Computed values

Within r2SCAN+rVV10, Mo3Te2Se7Br10 (P-1, #2) is found to have an E_f of -0.52 eV/atom.
Ca2TaVO6 (P21/c) was studied in r2SCAN+U, where its electric field gradient V_zz at Ca equals -2.07 ×10²¹ V/m², its η_Q(Ca) equals 0.28, its absolute value of the nuclear quadrupole coupling constant of calcium equals 2.05 MHz, its highest ν_NQR(Ca) equals 0.435 MHz, its electric field gradient V_zz at Ta equals -10.6 ×10²¹ V/m² and its η_Q(Ta) equals 0.68.
Within r2SCAN+U, NpK2I2Cl4 (I4/mmm, #139) is found to have an absolute value of the nuclear quadrupole coupling constant of iodine of 168 MHz, a highest ν_NQR(I) of 50.3 MHz, an electric field gradient V_zz at Cl of 2.77 ×10²¹ V/m², a η_Q(Cl) of 0.55, an absolute value of the nuclear quadrupole coupling constant of chlorine of 5.48 MHz and a highest ν_NQR(Cl) of 2.87 MHz.
Within r2SCAN+rVV10, CsK2AgI4 (Cmcm) is found to have an energy above hull (E_hull) of 15 meV/atom, an energy of cohesion of 2.80 eV/atom, a calculated density of 3.97 g cm⁻³ and a ΔH_f (incl. SOC) of -1.339 eV/atom.